1. orthorhombic ZnPt$_2$Ca$_2$ (Immm, orthorhombic): DFT-r2SCAN cell volume 208.7 Å³, number of formula units Z 2
2. SrMn2Sn2 (I4/mmm): DFT-HSE06 cell volume 260.2 Å³, number of atoms in the cell 10